Calculated properties

1. CuNiO2 (C2/m), (100) surface, ending in O over CuNi: r2SCAN+U unoccupied surface-state depth (E_c − E_ss) 0.27 eV, mean in-plane tensile surface stress 1.3 N/m
2. NH4NaMnP2O7·3H2O (Cc), (010) face, H-terminated, with 2 H beneath: r2SCAN+U unoccupied surface-state depth (E_c − E_ss) 0.18 eV, mean in-plane tensile surface stress 0.7 N/m
3. Mg4ZnO5 (C2/m), (31-2) face, Mg4ZnO5-terminated, with Mg4ZnO5 beneath: r2SCAN meta-GGA unoccupied surface-state depth (E_c − E_ss) 0.68 eV, mean in-plane tensile surface stress 3.6 N/m
4. IrP3O9 (P-1), (001) surface, ending in half a plane of Ir over O: r2SCAN meta-GGA unoccupied surface-state depth (E_c − E_ss) 2.43 eV, mean in-plane tensile surface stress 0.0 N/m
5. La3AlCrS7 (P21), (001) face, S-terminated, with S and La beneath: r2SCAN meta-GGA unoccupied surface-state depth (E_c − E_ss) 0.16 eV, mean in-plane tensile surface stress 1.8 N/m
6. Sr2MnTeO6 (I4/m), (101) surface, ending in half a plane of Mn over O: r2SCAN+U unoccupied surface-state depth (E_c − E_ss) 0.55 eV, mean in-plane tensile surface stress -0.5 N/m
7. Mg2MnTe3 (Cc), (010) face, MgMnTe2-terminated, with Mg2Te2 beneath: r2SCAN+rVV10 unoccupied surface-state depth (E_c − E_ss) 0.12 eV, mean in-plane tensile surface stress 0.2 N/m
8. Y2Cu2O5 (Pna21), (100) face, terminated by a half-occupied layer of O, with Cu, Y, a half-occupied layer of O and O beneath: r2SCAN meta-GGA unoccupied surface-state depth (E_c − E_ss) 0.55 eV, mean in-plane tensile surface stress 0.3 N/m